r2SCAN+rVV10 run on La5Sn2OSe (P4/mmm) finished: interband ε2 (3 eV) = 9.2, interband ε2 (5 eV) = 8.9
r2SCAN+rVV10 run on AuSbSe (Cm, #8) finished: reflectance (450 nm) = 56 %, reflectance (550 nm) = 59 %, reflectance (633 nm) = 58 %, reflectance (650 nm) = 57 %
LAK run on Al2As3Ga4Sb3 (P-4m2, #115) finished: mean electron mass = 0.09 electron masses
r2SCAN+rVV10 run on AlFe2Ni2 (R-3m, #166) finished: net moment = 1.31 μB per atom
DFT-HSE06 run on F8Li4U (Pnma, #62) finished: theoretical band gap = 3.52 eV
DFT-HSE06 run on CdMgSeTe (Cc, #9) finished: theoretical band gap = 2.31 eV
r2SCAN+U run on O12P4V (C2/m, #12) finished: theoretical band gap = 1.48 eV
DFT-r2SCAN run on Bi2O6PdZr (C2, #5) finished: volume = 14.2 Å³ per atom
DD-RSH-CAM run on lithium orthothioborate (Pnma, #62), silicon replacing boron finished: transition level above valence band (+1/0) = 2.75 eV, transition level below conduction band (+1/0) = 2.71 eV, transition level above valence band (0/-1) = 3.61 eV, transition level below conduction band (0/-1) = 1.84 eV
DFT-r2SCAN run on CsIrO4 (I4_1/a, #88) finished: energy of formation = -0.93 eV per atom
DFT-r2SCAN run on Au2BaNbS4 (I222, #23) finished: density = 5.94 g/cm³, energy above competing phases = 143 meV/atom, cohesive energy = 4.40 eV/atom
DFT-r2SCAN run on SSe2Y3 (Immm, #71) finished: shear modulus = 41.2 GPa, Young's modulus = 107 GPa, Poisson ratio = 0.29, density = 5.50 g/cm³, hydrostatic bulk modulus = 86.7 GPa, universal anisotropy index = 2.5
r2SCAN+U run on CsGdMnO3 (Cmcm, #63) finished: field gradient Vzz (Cs) = 12.3 ×10²¹ V/m², field gradient's asymmetry (Cs) = 0.33, quadrupole coupling size (Cs) = 1.02 MHz, highest NQR line (Cs) = 0.216 MHz, field gradient Vzz (Gd) = 19.7 ×10²¹ V/m², field gradient's asymmetry (Gd) = 0.54
r2SCAN+rVV10 run on Ba2Rh3Sn (R-3m, #166) finished: net moment = 0.00 μB per atom
DFT-r2SCAN run on Pd3Ca/amorphous HfO2 stack (remark: a learned potential made the glass) finished: work function of the parted electrode = 2.93 eV, unrelaxed work of separation = 2.33 J/m²
DFT-PBEsol run on ScGaIn2S6 (Pm) finished: density = 3.726 g/cm³, mean distance to the nearest neighbour = 2.371 Å, lattice constant a = 6.122 Å, lattice constant b = 3.775 Å, β of the conventional cell = 94.63 °, mean distance from the In site to its 6 nearest neighbours = 2.715 Å